Computed values

At the r²SCAN level, Zr₂NiZn (P4/mmm, #123) shows an energy above the ground-state hull of 92 meV per atom, a cohesive energy of 4.67 eV/atom, a N(EF) of 0.64 per eV per atom, a band-structure Sommerfeld coefficient γ_band of 6.04 mJ/(mol K²) and a mass density of 7.31 g/cc. At the PBEsol+DMFT level, the (010) surface of CrIr5 (Cmmm) (11.4 Å film) shows a Sommerfeld coefficient of 24.072 mJ/(mol K²). According to r2SCAN+rVV10, Bi₄As₃Te (Pm, #6) has an energy above the ground-state hull of 66 meV per atom, a cohesive energy of 2.76 eV/atom, a N(EF) of 0.39 per eV per atom, a band-structure Sommerfeld coefficient γ_band of 7.28 mJ/(mol K²), a mass density of 8.45 g/cc and a SOC-corrected formation energy of 0.010 eV/atom. At the r2SCAN+rVV10 level, rhombohedral CsGeCl3 (R3m) shows a constant-volume heat capacity (Cv, 50 K) of 67.5 J/(mol K), a constant-volume heat capacity (Cv, 100 K) of 97.5 J/(mol K), a constant-volume heat capacity (Cv, 200 K) of 115.5 J/(mol K), a constant-volume heat capacity (Cv, 298 K) of 120.5 J/(mol K), a constant-volume heat capacity (Cv, 600 K) of 123.5 J/(mol K) and a constant-volume heat capacity (Cv, 1000 K) of 124.5 J/(mol K). In experiments on Ti2S (Pnnm), the density is 4.8 g/cm³. At the r²SCAN level, Ti2S (Pnma) shows an energy above the ground-state hull of 15 meV per atom, a cohesive energy of 5.30 eV/atom, a N(EF) of 0.63 per eV per atom, a band-structure Sommerfeld coefficient γ_band of 4.47 mJ/(mol K²) and a mass density of 4.84 g/cc. According to GGA-PBEsol, Ge₃SnO₈ (Pmmm, #47) has a lowest optical-branch frequency at the BZ center (negative for an imaginary mode) of 110.4 cm^-1, an αV/3 (300 K) of 5.215 ppm/°C, an overall Grueneisen parameter (T = 300 K) of 1.124, a heat capacity at 300 K under constant pressure of 216.6 J/(mol K) and a 298.15 K entropy of 192.2 J/(mol K). When K3PO4 (Pnma) is measured, the standard entropy is 211.71 J/(mol K) (298.15 K). At the r²SCAN level, tripotassium phosphate (K₃PO₄) (Pnma, #62) shows a phonon entropy Sph(50 K) of 20.8 J/(mol K), a phonon entropy Sph(100 K) of 69.6 J/(mol K), a phonon entropy Sph(200 K) of 147.2 J/(mol K), a phonon entropy Sph(298 K) of 204.0 J/(mol K), a phonon entropy Sph(600 K) of 322.4 J/(mol K) and a phonon entropy Sph(1000 K) of 417.6 J/(mol K). At the PBEsol+DMFT level, CoMnVS₄ (Cm, #8) shows a Sommerfeld coefficient of 33.642 mJ/(mol K²). According to PET-OMAD-S (machine-learned potential), Ir₃Ga (I4/mcm, #140) has a lowest optical-branch frequency at the BZ center (negative for an imaginary mode) of 75.60 cm^-1, an αV/3 (300 K) of 7.291 ppm/°C, an overall Grueneisen parameter (T = 300 K) of 2.248, a heat capacity at 300 K under constant pressure of 96.16 J/(mol K) and a 298.15 K entropy of 139.12 J/(mol K). At the r2SCAN+rVV10 level, amorphous Ge₂₈Sb₁₉Se₂₇Te₂₆ (remark: a learned potential made the glass) shows a vibrational entropy at 300 K of 5.39 k_B per atom and a zero point energy EZP of 21.9 meV per atom. At the r²SCAN level, Ti6InBi (Amm2) shows an energy above the ground-state hull of 9 meV per atom, a cohesive energy of 4.28 eV/atom, a N(EF) of 0.74 per eV per atom, a band-structure Sommerfeld coefficient γ_band of 13.84 mJ/(mol K²), a mass density of 6.85 g/cc and a SOC-corrected formation energy of -0.169 eV/atom. According to r²SCAN, Y₃Ni₇Al₂ (R3̄m, #166) has an energy above the ground-state hull of 19 meV per atom, a cohesive energy of 4.83 eV/atom, a N(EF) of 0.68 per eV per atom, a band-structure Sommerfeld coefficient γ_band of 19.2 mJ/(mol K²) and a mass density of 6.80 g/cc.